Calculated properties

r²SCAN with the coupling to phonons run on cubic Pd₃PtIn₄ in Im3̄m finished: electronic specific heat coefficient γ calculated with r2SCAN = 9.81 mJ/(mol K²)
r²SCAN with the coupling to phonons run on orthorhombic Ta₆Mo₅Pt in Immm finished: electronic specific heat coefficient γ calculated with r2SCAN = 15.74 mJ/(mol K²)